compound	symmetry	functional	remark	result
tetragonal CaRh$_2$GaSi	I4mm	AM05	-	volume of the unit cell (10 atoms) 170.6 Å³; volume per atom 17.05 Å³
GdGe15Te31I	#1	r2SCAN+rVV10	-	volume of the conventional unit cell 1625 Å³; number of atoms in the cell 48
tetragonal BaLaCoO$_4$	I4mm	hybrid DFT (HSE06)	doubtful: it relaxed to a cell whose proportions differ from the given one's by over 8%	unit cell volume 194.5 Å³; number of formula units Z 2
tetragonal aluminium tantalate	P$\bar{4}$m2	CHGNet 0.3.0 (machine-learned potential)	-	unit cell volume 61.50 Å³; number of atoms in the cell 6
tetragonal Cs$_2$KOI	P4/mmm	r2SCAN+D4	-	unit cell volume (Z = 1) 185.7 Å³
hcp yttrium	-	MACE-MPA-0 (machine-learned potential)	-	conventional cell volume 64.87 Å³; number of atoms in the cell 2
MoRu3	P63/mmc	DFT-LDA	-	unit cell volume (8 atoms) 108.3 Å³; volume per atom 13.53 Å³
ZrAgAl	P-62m	hybrid DFT (HSE06)	-	unit cell volume 168.5 Å³; number of formula units Z 3
Ba2FeTe3	Pnma	r2SCAN+rVV10	-	unit cell volume 850.3 Å³; number of atoms in the cell 24
PtCu3	R-3m	DFT-LDA	-	volume of the unit cell (hexagonal axes, 12 atoms) 145.2 Å³
monoclinic ordered In$_{0.25}$Ga$_{0.5}$Al$_{0.25}$Sb$_{0.5}$As$_{0.5}$	Cm	DFT (PBEsol)	-	unit cell volume 431.2 Å³; number of atoms in the cell 16
CaRuPb2O6	R-3	OFR2	-	cell volume V (hexagonal axes) 408.1 Å³; number of atoms in the cell 30
rhombohedral In$_5$NAs$_3$Sb	R3m	SevenNet-0 (machine-learned potential)	-	cell volume (hexagonal axes) 833.1 Å³; number of atoms in the cell 30; volume per atom 27.77 Å³
rhombohedral PbZr$_4$Se$_8$	R$\bar{3}$m	r2SCAN+rVV10	-	unit cell volume (hexagonal axes) 1065 Å³; number of atoms in the cell 39; volume per atom 27.30 Å³
tetragonal ordered TaCoGe$_{0.5}$Si$_{0.5}$	I$\bar{4}$2d	DFT (r2SCAN)	-	conventional cell volume 356.4 Å³; number of atoms in the cell 24
monoclinic Cd$_3$SeTe$_2$	Cm	DFT (PBE)	-	unit cell volume (Z = 4) 816.6 Å³; volume per atom 34.02 Å³